Computed values

Within r2SCAN meta-GGA, Ru5CoSc6 (space group Immm) is found to have a calculated density of 7.12 g cm⁻³, a decomposition energy ΔEd (compound minus competing phases) of 6 meV/atom, a cohesive energy of 5.55 eV per atom and a total density of states (TDOS) at EF of 0.64 per eV per atom.